formula	space group	functional	average Bader volume per K atom [Å3]	average Bader volume per Sr atom [Å3]	average Bader volume per U atom [Å3]	average Bader volume per O atom [Å3]
USr₂KO₅	Immm, no. 71	r²SCAN+U	22.0	18.2	15.1	17.6